## RuRa₂LiO₆ (Fm3̄m, no. 225)
DFT (r2SCAN) results
unit cell volume: 555.2 Å³
number of atoms in the cell: 40

## Sn₃Ge₅ (Pmm2, no. 25)
DFT-PBEsol results
unit cell volume: 217.0 Å³
number of formula units Z: 1

## CdSiF₆ (Fm3̄m, no. 225)
DFT (r2SCAN) results
unit cell volume: 475.5 Å³
number of atoms in the cell: 32

## Al₃Cu₄ (R3, no. 146)
SOGGA results
unit cell volume (hexagonal axes, 21 atoms): 266.2 Å³

## Ca4Co3F14 (P-62m)
PBE+U results
unit cell volume (Z = 1): 260.2 Å³

## HfPo (P6₃/mmc, no. 194)
PET-MAD-S 1.6 (machine-learned potential) results
unit cell volume: 101.0 Å³
number of formula units Z: 2
volume per atom: 25.25 Å³

## ordered Ge₀.₅Si₂.₅C (R3m, no. 160)
DFT-PBEsol results
unit cell volume (hexagonal axes): 351.0 Å³
number of atoms in the cell: 24

## AgBSe₂ (I4̄2d, no. 122)
DFT (r2SCAN) results
unit cell volume: 305.8 Å³
number of formula units Z: 4

## Rh₇Ir (Fm3̄m, no. 225)
r2SCAN+rVV10 results
unit cell volume: 436.6 Å³
number of atoms in the cell: 32

## Hg3In3As2PSe3 (Cm)
N12 results
unit cell volume: 676.2 Å³
number of formula units Z: 2

## ordered In₀.₅Al₀.₅S (I4/mcm, no. 140)
DFT-PBEsol results
unit cell volume: 353.6 Å³
number of atoms in the cell: 16

## Na₄AgCl₅ (Immm, no. 71)
PET-OMAD-S+D3(BJ) (machine-learned potential) results
unit cell volume (Z = 2): 409.5 Å³

## ordered Sb₂Se₁.₅Te₁.₅ (C2/m, no. 12)
PBE+D3(BJ) results
unit cell volume: 576.9 Å³
number of atoms in the cell: 20

## Pt₄Ta₃C (Cmcm, no. 63)
DFT (r2SCAN) results
unit cell volume (160 atoms): 2392 Å³
volume per atom: 14.95 Å³

## Cd2MgZn3Te6 (P1)
DFT-PBEsol results
unit cell volume: 369.2 Å³
number of formula units Z: 1
volume per atom: 30.77 Å³

## Au₆La₂Sb₃ (R3̄m, no. 166)
DFT (r2SCAN) results
unit cell volume (hexagonal axes): 791.7 Å³
number of atoms in the cell: 33

## AlGaSb₂ (Ima2, no. 46)
DFT (LDA) results
unit cell volume: 905.8 Å³
number of formula units Z: 8

## CsBrF₆ (R3̄m, no. 166)
hybrid DFT (HSE06) results
unit cell volume (hexagonal axes, 24 atoms): 477.8 Å³

## CaNa₂SiSe₄ (I4̄2m, no. 121)
DFT-PBEsol results
unit cell volume: 412.7 Å³
number of atoms in the cell: 16

## CdAg₂ (I4/mmm, no. 139)
CHGNet 0.3.0 (machine-learned potential) results
remark: doubtful: it relaxed to a cell whose proportions differ from the given one's by over 8%
unit cell volume: 115.3 Å³
number of atoms in the cell: 6

## Sn₂FrCl₅ (I4/mcm, no. 140)
r2SCAN+rVV10 results
unit cell volume (Z = 4): 992.3 Å³

## Eu(OH)₂·H₂O (Pmc2₁, no. 26)
DFT (r2SCAN) results
unit cell volume: 148.0 Å³
number of atoms in the cell: 16

## WRh2Cu (Pmmm)
r2SCAN+D3(BJ)-ATM results
unit cell volume: 54.48 Å³
number of formula units Z: 1

## GaLa₃ (P4/mmm, no. 123)
hybrid DFT (HSE06) results
remark: doubtful: it relaxed to a cell whose proportions differ from the given one's by over 8%
unit cell volume (Z = 1): 132.1 Å³

## TiHf₂S₆ (P3̄1m, no. 162)
optPBE-vdW results
unit cell volume: 198.9 Å³
number of atoms in the cell: 9

## YbIn3 (Pm-3m)
r2SCAN0 results
unit cell volume (Z = 1): 99.12 Å³

## InCuCdMgSe₄ (Cm, no. 8)
SG4 results
unit cell volume: 408.8 Å³
number of formula units Z: 2

## cubic K₂TeCl₆
DFT (r2SCAN) results
unit cell volume: 1053 Å³
number of formula units Z: 4

## Pb₈C₇Ge (P3m1, no. 156)
rev-vdW-DF2 results
unit cell volume: 326.4 Å³
number of formula units Z: 1
volume per atom: 20.40 Å³

## NiLaAs (I4₁md, no. 109)
DFT (r2SCAN) results
unit cell volume: 246.5 Å³
number of atoms in the cell: 12

## In₁₁S₁₆ (P4̄m2, no. 115)
r2SCAN+rVV10 results
unit cell volume: 635.3 Å³
number of formula units Z: 1

## Na2GeO3 (Cmc21)
hybrid DFT (HSE06) results
unit cell volume: 334.1 Å³
number of formula units Z: 4
volume per atom: 13.92 Å³